compound  symmetry  case  theory  remark  result
monoclinic MgBe2S3  Cc, #9  -  r2SCAN  -  αe 0.772; electron polaron binding energy 52 meV; e⁻ polaron eff. mass 0.46 m_e; Frohlich coupling strength for holes 1.27; polaronic binding energy of a hole 86 meV; average LO phonon energy 67 meV
triclinic Mg4In2Sn3  P-1, #2  -  r2SCAN  -  worst-axis ρ0λ 13.5 ×10⁻¹⁶ Ω m²
tetragonal YNi2Ge2  I4/mmm, #139  dilute-limit Co incorporation  r2SCAN  it replaces Ni  enthalpy of solution at saturation -0.04 eV; volume difference relative to the pure host -0.1 Å³ per solute atom; μ_solute 1.4 Bohr magnetons
non-crystalline Al–La–O–N (39.8 at.% Al, 4.9 at.% La, 31.5 at.% O and 23.8 at.% N)  -  -  r²SCAN+rVV10  a learned potential made the glass; this method failed its lab check; its conductivities tend to be low  600 K thermal conductivity by the Allen-Feldman (AF) method 1.47 W m-1 K-1
orthorhombic K2S3  Cmc21, #36  at 300 kelvin  r²SCAN+rVV10  -  lattice thermal conductivity κL 1.2 W m-1 K-1; isotopically pure lattice thermal conductivity 1.2 W m-1 K-1; lattice contribution to the thermal conductivity with 100 nm grains 1.0 W m-1 K-1; lattice component of thermal diffusivity 0.80 mm²/s; isochoric heat capacity per unit volume 1.46 MJ/(m³ K); anharmonic phonon line width in % of frequency (heat-capacity-weighted average) 3.7
tetragonal CdHgSe2  I-42d, #122  -  Stillinger-Weber (force field)  -  mean atomic volume 27.9 Å³/atom
cubic RuPtPdCu  F-43m, #216  -  SCAN+rVV10  -  magnetic moment per atom 0.71 Bohr magnetons per atom
rhombohedral CdZn6O7  R3m, #160  -  PBEsol  -  lowest q = 0 optical phonon frequency ν_opt (minus sign if imaginary) 30.15 cm^-1; lattice thermal conductivity (κxx + κyy + κzz)/3 at 300 K 14.11 W m-1 K-1; basal-plane (⊥ c) lattice thermal conductivity at T = 300 K 17.14 W m-1 K-1; c-axis lattice thermal conductivity at 300 K 8.069 W m-1 K-1; average lattice thermal conductivity of the isotopically pure crystal at 300 K 15.09 W m-1 K-1
Pt4SeS3  P-4m2  holes  r²SCAN + SOC  The undoped crystal's own electrons and holes change the coefficient by 10 μV/K or more up to 10¹⁸ per cm³ at 600 K and up to 10¹⁹ at 900 K, and the second set's often at heavier doping and lower temperature too. Those values hang on the gap, and on giving electrons and holes the same relaxation time. r2SCAN usually makes a gap too narrow. HSE06 gives these bands a gap of 1.44 eV  S at carrier concentration 1e+18 cm⁻³ and T = 300 K 492 uV/K; S at carrier concentration 1e+19 cm⁻³ and T = 300 K 300 uV/K; S at carrier concentration 1e+20 cm⁻³ and T = 300 K 160 uV/K; S at carrier concentration 1e+21 cm⁻³ and T = 300 K 88 uV/K
rhombohedral HgHfBr6  R-3, #148  -  PBEsol  -  crystallographic density Dx 6.101 g/cm^3; average distance from each atom to its closest neighbor 2.625 Å; lattice constant a 6.663 Å; c-axis lattice parameter 18.23 Å; mean bond length between the Br site and its 2 nearest neighbours 2.705 Å
tetragonal Nb3Se2  I4/mmm, #139  -  r²SCAN+rVV10, Reuss's bound at 300 K  -  Reuss bulk modulus KR at 300 K (r2SCAN) 48.6 GPa
rhombohedral Mg2Sc3CrS8  R-3m, #166  -  r2SCAN  -  stiffness matrix element C11 126 GPa; stiffness matrix element C12 59.2 GPa; stiffness matrix element C13 48.9 GPa; stiffness matrix element C33 130 GPa; stiffness matrix element C44 25.0 GPa; stiffness matrix element C14 9.5 GPa
cubic CaAu2In  Fm-3m, #225  -  r2SCAN  -  stiffness matrix element C11 91.1 GPa; stiffness matrix element C12 62.7 GPa; stiffness matrix element C44 22.8 GPa
tetragonal Al4PAs2Sb  I-4, #82  -  SevenNet-0+D3(BJ) (machine-learned potential)  -  θD from elastic constants 330.9 K
rhombohedral Y2InTe4  R-3m, #166  -  isotropic Eliashberg theory in PBEsol, with spin-orbit coupling  -  superconducting transition temperature from isotropic Eliashberg theory including spin-orbit coupling 4.5 K
GaAs(100) (F-43m)/CdSnP2(100) (I-42d) junction, fit 3  -  -  r²SCAN+rVV10 with HSE06 band edges  not checked against measurements  VBO (GaAs relative to CdSnP2) 0.34 eV; CBO (GaAs relative to CdSnP2) 0.44 eV
Sc3Au2Zn2Sn2  Cm  -  optB88-vdW  -  calculated bandgap 0.00 eV
rhombohedral MnRu3Ge4  R3, #146  -  HSE06  doubtful: it includes the strain energy of another functional's geometry  formation energy per atom -0.34 eV atom⁻¹
tetragonal TiTa4Mn5  P4/mmm, #123  -  r2SCAN  -  m(Ti) -0.15 Bohr magnetons
cubic MnFeRhSi  F-43m, #216  -  r2SCAN  -  mean atomic volume 12.2 Å³/atom
non-crystalline AsSe (atomic ratio As:Se = 28:72)  -  -  r²SCAN+rVV10  a learned potential made the glass  dens. 4.329 g/cm^3; Young's modulus E 13.703 GPa; mean coordination 2.283; average bond length 2.408 Å; ΔEf 0.003 eV atom⁻¹
triclinic Li2UMo2O10  P-1, #2  -  r2SCAN  -  electric field gradient (EFG) Vzz at molybdenum nuclei 2.86 ×10²¹ V/m²; quadrupole asymmetry parameter for molybdenum 0.97; magnitude of the Mo quadrupole coupling constant 1.52 MHz; highest-frequency Mo NQR line 0.405 MHz
Na2O(111) (Fm-3m) contacted by Zr2Ni(110) (I4/mcm)  -  -  r²SCAN+rVV10 with HSE06 band edges  this method failed a lab check: a barrier's change between two metals on one substrate  n-type Schottky barrier height 0.25 eV; p-type Schottky barrier height 3.35 eV
orthorhombic FePd  Pmma, #51  -  r2SCAN  -  B0 173 GPa